Calculations on Cu5Au4Al in P-1 with r2SCAN yield a shortest Au–Al distance of 2.60 angstrom, a nearest-neighbour spacing d(Cu–Cu) of 2.62 angstrom and a shortest Cu–Au distance of 2.64 angstrom.
With r2SCAN, we obtain for AgPd2Ca2 in C2/c a nearest-neighbour spacing d(Pd–Pd) of 2.68 angstrom, a shortest Pd–Ag distance of 2.72 angstrom and a shortest Ca–Pd distance of 2.96 angstrom.
With r2SCAN, we obtain for BeMgB14 in Imma a nearest-neighbour spacing d(B–B) of 1.70 angstrom, a shortest Be–B distance of 1.99 angstrom and a shortest Mg–B distance of 2.35 angstrom.
Calculations on MoRb2I2Cl4 in I4/mmm with r2SCAN+U+rVV10 yield a shortest Mo–Cl distance of 2.38 angstrom, a shortest Mo–I distance of 2.80 angstrom and a shortest Rb–I distance of 3.69 angstrom.
With r2SCAN, we obtain for Zn3PtPd2Zr3 in P-62m a shortest Pt–Zn distance of 2.60 angstrom, a shortest Pd–Zn distance of 2.65 angstrom and a shortest Zr–Pd distance of 2.82 angstrom.
With r2SCAN, we obtain for In5YSr4 in P4/mmm a shortest Y–In distance of 3.27 angstrom and a shortest Sr–In distance of 3.49 angstrom.
Calculations on MnCuNaSe3 in P2_1/m with r2SCAN yield a shortest Cu–Se distance of 2.41 angstrom, a shortest Mn–Se distance of 2.53 angstrom and a shortest Na–Se distance of 3.06 angstrom.
With r2SCAN, we obtain for Th2Zn17-type Co17Y2 a nearest-neighbour spacing d(Co–Co) of 2.28 angstrom and a shortest Y–Co distance of 2.95 angstrom.
With r2SCAN, we obtain for ordered Hf0.25Ti0.75Si in Pm a nearest-neighbour spacing d(Si–Si) of 2.40 angstrom, a shortest Ti–Si distance of 2.56 angstrom and a shortest Hf–Si distance of 2.62 angstrom.
Calculations on MoGdO5 in P2_1/c with r2SCAN yield a nearest-neighbour spacing d(O–O) of 1.50 angstrom, a shortest Mo–O distance of 1.73 angstrom and a shortest Gd–O distance of 2.28 angstrom.
With r2SCAN, we obtain for ordered Hf0.5Ti1.5Nb in C2/m a nearest-neighbour spacing d(Ti–Ti) of 2.68 angstrom, a nearest-neighbour spacing d(Nb–Nb) of 2.69 angstrom and a shortest Hf–Ti distance of 2.90 angstrom.
With r2SCAN+U, we obtain for IrCu2K2O6 in R-3m a shortest Cu–O distance of 1.82 angstrom, a shortest Ir–O distance of 1.91 angstrom and a shortest K–O distance of 2.76 angstrom.